Calculated properties

La3Ga5SnO14 (P321), Zr on La's site, in the growth that favours it most; r2SCAN with HSE06 band edges (remark: By its imaginary polar vibration the perfect crystal would distort at 0 K, and these numbers are for the undistorted form); formation energy E_f of the defect with charge +2 for a Fermi level at the top of the valence band: -2.53 eV; formation energy E_f of the defect with charge +1 for a Fermi level at the top of the valence band: -1.68 eV; formation energy E_f of the defect with charge -1 for a Fermi level at the top of the valence band: 6.83 eV
Ti3Mo3PdAl (R3); EAM (force field); VRH shear modulus G: 61.67 GPa; VRH Young's modulus: 164.2 GPa; C11: 230.8 GPa; C12: 107.9 GPa; C13: 136.5 GPa; C33: 236.6 GPa
Mg2PtZn6 (C2/m); r2SCAN; CIELAB lightness L*: 86; CIELAB a*: 0.00; color parameter b*: 1; CIELAB chroma: 1
C7H14Br2O3 (Pmn21); r2SCAN+rVV10 shifted to the HSE06 gap; long-wavelength limit of the optical refractive index n∞: 1.61; clamped-ion dielectric permittivity ε(∞): 2.59; index of refraction at 589 nm: 1.63; long-wavelength birefringence: 0.120; Δn(589 nm): 0.131; Abbe value: 52
LaAs2P3 (P2_1/m), mobile electrons; HSE06 with spin–orbit coupling; S at carrier concentration 1e+18 cm⁻³ and T = 600 K: -7 uV/K; S at carrier concentration 1e+19 cm⁻³ and T = 600 K: -60 uV/K; S at carrier concentration 1e+20 cm⁻³ and T = 600 K: -145 uV/K; S at carrier concentration 1e+21 cm⁻³ and T = 600 K: -51 uV/K
YNi4Pd (F-43m); r2SCAN; Bader partial charge averaged over Y sites: 1.68 e; Bader partial charge averaged over Ni sites: -0.28 e; Bader partial charge averaged over Pd sites: -0.56 e
Ba2N2S (C2/c); r2SCAN+rVV10; C11: 81.8 GPa; C12: 41.3 GPa; C13: 31.7 GPa; C22: 74.5 GPa; C23: 20.9 GPa; C33: 89.9 GPa
Ba2Ti6O11N2 (C2/m); r2SCAN; theoretical minimum direct band gap: 1.97 eV
ReTeS (F-43m); r2SCAN; energy above the hull (EAH): 0.0 meV atom⁻¹; cohesive energy per atom: 4.70 eV per atom; theoretical density: 8.82 g cm⁻³; ΔHf (incl. SOC): -0.405 eV per atom
ZrRh3In2 (Cmmm); r2SCAN; volume: 16.8 A^3/atom
Pb5SnSe6 (C2/m); HSE06; theoretical minimum direct band gap: 0.45 eV; theoretical band gap including spin-orbit coupling: 0.00 eV
hexagonal perovskite RbMgH3 (P6_3/mmc); DD-r2SCANH with spin-orbit coupling; theoretical bandgap: 5.14 eV
Ca2Cu3O5 (Cmmm); a learned potential, at 300 K with vibrations, on a structure that the potential relaxed and DFT didn't; V(300 K) from an ML potential including phonons: 11.87 A^3/atom
Ta4Pd3Te16 (C2/m); r2SCAN+rVV10; Bader partial charge averaged over Pd sites: -0.24 e; Bader partial charge averaged over Ta sites: 1.40 e; Bader partial charge averaged over Te sites: -0.30 e
Rb2CuF4 (Cmce); r2SCAN+U; E_f: -2.57 eV per atom
wurtzite-derived Zn3MoN4, temperature: 300 K; r2SCAN; third- to second-order force ratio F3/F2 in percent at classical thermal displacements: 16; 100 × τ_4ph⁻¹/τ_total⁻¹ for heat-carrying modes: 7; off-diagonal contribution to lattice thermal conductivity in percent: 1
CsH2PO4 (P2_1/c); r2SCAN shifted to the HSE06 gap; long-wavelength limit of the optical refractive index n∞: 1.53; clamped-ion dielectric permittivity ε(∞): 2.35; index of refraction at 589 nm: 1.54; long-wavelength birefringence: 0.023; Δn(589 nm): 0.024; Abbe value: 81 [experiment: CsH2PO4 (P21/m): refractive index = 1.524 (at 589 nm, greatest principal value, optical microscopy)]
Fe-Cr-B glass (16 at.% Cr and 11 at.% B, balance Fe); r2SCAN (remark: a learned potential made the glass); density (d): 7.270 g cm⁻³; mean coordination number ⟨r⟩: 12.381; mean bond distance: 2.546 Å; energy of formation: 0.171 eV per atom
Mg2SnSiP4 (I-4), Sb on Sn's site; r2SCAN with HSE06 band edges; no-phonon line energy for hole trapping by the defect in charge state 0: 1.69 eV; lattice reorganization energy λ (h⁺ capture, initial q = 0): 0.26 eV; ⟨ħω⟩ (h⁺ capture, initial q = 0): 36 meV; lower-bound estimate of the Huang–Rhys parameter S for hole trapping in charge state 0: 7.3; classical barrier height Eb for nonradiative h⁺ capture at q = 0: 1.94 eV; emission peak energy for radiative hole capture in charge state 0: 1.43 eV
skutterudite PrOs4P12; r2SCAN (remark: 4f levels left out); theoretical bandgap: 0.00 eV [experiment: band gap = 0 eV (filled skutterudite, a metal, no gap)]
BaSr4Fe5O15 (P4/mmm); HSE06; theoretical band gap in one spin channel: 1.79 eV
Zr6CoPd (I4/mmm); r2SCAN with spin–orbit coupling; spin magnetization: 0.06 T
Rb2V4O9 (P42/m); r2SCAN+U; electron occupation of the 4p subshell per rubidium atom: 6.0; occupied Rb 4p band centre relative to the VBM: -10.63 eV; electron occupation of the 3d subshell per vanadium atom: 3.1; occupied V 3d band centre relative to the VBM: -3.44 eV; electron occupation of the 2p subshell per oxygen atom: 4.9; occupied O 2p band centre relative to the VBM: -3.91 eV
In4Bi3 (R-3); r2SCAN+rVV10; volume: 29.6 A^3/atom